Crystal & Space group & Method & Result \\
\hline
Nb2RuCu & P4/mmm & rev-vdW-DF2 & conventional cell volume 61.71 Å³; number of formula units Z 1; volume per atom 15.43 Å³ \\
tetragonal Ag$_{6}$AuPd & P4/mmm & LAK & cell volume 151.0 Å³; number of formula units Z 1 \\